The (10-11) surface of Ca4Au2Ge in R-3m (4.3 Å film) was studied in DFT (PBEsol), where its work function equals 2.49 eV. The (001) face of AuY₅Te₄ in I4/m was studied in DFT (r2SCAN), where its work function equals 3.18 eV.